Computed values

crystal; space group; method; remark; total magnetic moment [μB per formula unit]
tetragonal VMn₂F₈; No. 121; r2SCAN+U; -; 11.0
Ta2CdC; P63/mmc; r2SCAN+rVV10; -; 0.00
rhombohedral YLu₃O₆; No. 146; DFT-HSE06; -; 0.00
cubic SnCoMn₂; No. 216; DFT (LDA); "doubtful; other calculations of this phase find no net moment"; 3.00
orthorhombic Al₂Ti₈SbN₄; No. 25; DFT-r2SCAN; -; 0.00
tetragonal RuMnBiO₆; No. 102; DFT-r2SCAN; -; 0.00
hexagonal LiBC; No. 194; r2SCAN+rVV10; -; 0.00
hexagonal VTe₂; No. 186; vdW-DF2; "doubtful; another spin order may be lower"; 1.15
tetragonal Ga₄CrVHf; No. 119; DFT-r2SCAN; -; 0.00
rhombohedral TiScP₂; No. 166; r2SCAN+rVV10; -; 0.00
hexagonal AlTi₄C₃; No. 194; DFT-r2SCAN; -; 0.00
orthorhombic CuPd₂Fe; No. 69; PBEsol+SOC; another spin order may be lower; 3.77
CoNi5; Cmmm; HSEsol; -; 5.97
C15 Pt₂Ce; -; r2SCAN+D4; -; 1.00
tetragonal TiGaCu₂S₄; No. 82; DFT-PBEsol; another spin order may be lower; 0.99
HfVO4; Pmn21; r2SCAN+rVV10; another spin order may be lower; 1.00